We ran DD-RSH-CAM on Nb on Th's site in K2ThSeS2 (C2/m) and found that its double acceptor level (-1/-2) above E_v is 3.86 eV and its double acceptor level (-1/-2) below E_c is 0.61 eV.